{"compound": "Fe₄Co", "space_group": "I4/mmm", "method": "PET-OMat-S (machine-learned potential)", "conventional cell volume [Å³]": 115.2, "number of formula units Z": 2}
{"compound": "Y₂Ni₂Ag", "space_group": "Cmmm", "method": "r2SCAN", "conventional cell volume [Å³]": 194.9, "number of atoms in the cell": 10}
{"compound": "Mn3As2", "space_group": "C2/m", "method": "SevenNet-l3i5 (machine-learned potential)", "conventional cell volume (Z = 4) [Å³]": 283.0, "volume per atom [Å³]": 14.15}
{"compound": "Sc₃TiO₆", "space_group": "R3̄", "method": "r2SCAN", "conventional cell volume (hexagonal axes) [Å³]": 699.0, "number of formula units Z": 6, "volume per atom [Å³]": 11.65}
{"compound": "Fe4SbAs", "space_group": "Imma", "method": "vdW-DF2", "conventional cell volume (24 atoms) [Å³]": 400.4, "volume per atom [Å³]": 16.69}
{"compound": "lead ferrotantalate", "space_group": "P4/mmm", "method": "r2SCAN", "remark": "not the ground state", "conventional cell volume (Z = 1) [Å³]": 128.7}
{"compound": "ScZnInC2", "space_group": "P-4m2", "method": "MACE-MPA-0 (machine-learned potential)", "conventional cell volume (5 atoms) [Å³]": 76.88, "volume per atom [Å³]": 15.38}
{"compound": "Pb₃GeSe₄", "space_group": "P4/mmm", "method": "PBEsol", "conventional cell volume (8 atoms) [Å³]": 213.6, "volume per atom [Å³]": 26.70}
{"compound": "D03 Fe₃Ga", "method": "SevenNet-l3i5 (machine-learned potential)", "conventional cell volume (Z = 4) [Å³]": 190.9}
{"compound": "Ni", "space_group": "Fm-3m", "method": "PBEsol", "conventional cell volume [Å³]": 41.49, "number of atoms in the cell": 4}
{"compound": "SrMnTc₂O₆", "space_group": "R3", "method": "r2SCAN+U", "conventional cell volume (hexagonal axes, Z = 3) [Å³]": 353.1, "volume per atom [Å³]": 11.77}
{"compound": "MgAg₂SnSe₄", "space_group": "P4̄2m", "method": "PET-MAD-S 1.6 (machine-learned potential)", "conventional cell volume (8 atoms) [Å³]": 218.7}
{"compound": "Sr₃Al₃Si₂SbO₁₄", "space_group": "P321", "method": "HSE06", "conventional cell volume (23 atoms) [Å³]": 294.2, "volume per atom [Å³]": 12.79}
{"compound": "aluminum orthoniobate", "space_group": "Cmmm", "method": "MACE-MPA-0 (machine-learned potential)", "conventional cell volume [Å³]": 128.4, "number of atoms in the cell": 12, "volume per atom [Å³]": 10.70}
{"compound": "SrCa₃O₄", "space_group": "Pm3̄m", "method": "HSE06", "conventional cell volume [Å³]": 117.7, "number of formula units Z": 1}
{"compound": "HfTiSe₄", "space_group": "Pmn2₁", "method": "PBEsol", "conventional cell volume [Å³]": 284.4, "number of formula units Z": 2}
{"compound": "TaSbS5", "space_group": "I4mm", "method": "SevenNet-l3i5 (machine-learned potential)", "conventional cell volume (Z = 2) [Å³]": 528.6}
{"compound": "TiV2Sb", "space_group": "P42/mmc", "method": "rev-vdW-DF2", "conventional cell volume (Z = 2) [Å³]": 126.6}
{"compound": "LaPd5In2", "space_group": "Immm", "method": "r2SCAN", "conventional cell volume [Å³]": 314.6, "number of formula units Z": 2}
{"compound": "lanthanum aluminium oxide", "space_group": "Cmcm", "method": "MACE-MPA-0+D3(BJ) (machine-learned potential)", "conventional cell volume (Z = 12) [Å³]": 886.1}
{"compound": "Na₂OsC₂", "space_group": "P3̄m1", "method": "PBE", "conventional cell volume [Å³]": 96.35, "number of formula units Z": 1}
{"compound": "TiTa2Si6", "space_group": "C222", "method": "r2SCAN", "conventional cell volume [Å³]": 256.7, "number of formula units Z": 2}
{"compound": "Ca₂MgO₃", "space_group": "P3̄m1", "method": "r2SCAN0", "conventional cell volume (6 atoms) [Å³]": 72.54}
{"compound": "rubidium aluminium molybdate", "space_group": "C2/m", "method": "r2SCAN", "conventional cell volume [Å³]": 407.3, "number of atoms in the cell": 24}
{"compound": "SnSi4C2Ge3", "space_group": "Cm", "method": "r2SCAN", "conventional cell volume [Å³]": 350.5, "number of formula units Z": 2}
{"compound": "gallium(III) antimonide", "space_group": "Immm", "method": "PBE", "conventional cell volume [Å³]": 96.04, "number of formula units Z": 2}
{"compound": "Gd2Co2BC3", "space_group": "P1", "method": "r2SCAN", "remark": "doubtful", "conventional cell volume (8 atoms) [Å³]": 100.7}
{"compound": "KNa2TlBrCl3", "space_group": "Pm", "method": "PBEsol", "conventional cell volume (Z = 1) [Å³]": 219.1}
{"compound": "Pt₅Al₆", "space_group": "Immm", "method": "r2SCAN", "conventional cell volume [Å³]": 331.8, "number of formula units Z": 2}
{"compound": "Fe2Ir3PdNi2", "space_group": "Pmm2", "method": "PET-OMat-S (machine-learned potential)", "remark": "not the ground state", "conventional cell volume (8 atoms) [Å³]": 104.8}
{"compound": "Ti₂ZrN₃", "space_group": "I4/mmm", "method": "PBEsol", "conventional cell volume [Å³]": 123.4, "number of formula units Z": 2}
{"compound": "ZrTiMn₂Co₂", "space_group": "Pc", "method": "MACE-MPA-0 (machine-learned potential)", "conventional cell volume [Å³]": 160.7, "number of formula units Z": 2, "volume per atom [Å³]": 13.39}